First-principles data

S<sub>4</sub>Ti<sub>5</sub> [I4/m, #87] by PBEsol+DMFT => linear specific heat coefficient γ 21.087 mJ/(mol K²)
Ba8Ag2Al [Cm] by r2SCAN => E<sub>hull</sub> 84 meV per atom, E<sub>coh</sub> per atom 2.39 eV/atom, Fermi-level density of states 0.90 per eV per atom, band value of the electronic specific heat coefficient 23.4 mJ/(mol K²), ρ<sub>calc</sub> 4.02 g/cm3